Simulation summary

Q: What does r²SCAN give for D019 Co$_{3}$Pt?
A: The unit cell volume is 96.00 Å³ and the number of formula units Z is 2.

Task: estimate the rSCAN result for HfVN2 (space group P-6m2).
Answer: volume of the unit cell 40.12 Å³, number of atoms in the cell 4 and volume per atom 10.03 Å³

Task: estimate the GGA-PBE result for monoclinic TiNbO$_{4}$ (space group P2$_{1}$).
Answer: cell volume 140.4 Å³ and number of atoms in the cell 12

Task: estimate the LDA result for orthorhombic HgZnF$_{4}$ (space group Cmmm).
Answer: cell volume V 161.9 Å³ and number of formula units Z 2

Task: estimate the r2SCAN+U+rVV10 result for monoclinic KCaVBr$_{6}$ (space group C2/c).
Answer: cell volume (36 atoms) 1176 Å³

Task: estimate the PET-OMat-S (machine-learned potential) result for monoclinic La$_{2}$NiZnO$_{6}$ (space group C2/m).
Answer: cell volume 237.7 Å³, number of atoms in the cell 20 and volume per atom 11.89 Å³

Q: What does LDA give for monoclinic Ta$_{2}$PdS$_{6}$ (space group C2/m)?
A: The unit cell volume is 323.4 Å³, the number of atoms in the cell is 18 and the volume per atom is 17.97 Å³.

Q: What does GGA-PBEsol give for tetragonal Sb$_{4}$AlP$_{5}$ (space group I$\bar{4}$m2)?
A: The unit cell volume is 509.0 Å³, the number of formula units Z is 2 and the volume per atom is 25.45 Å³.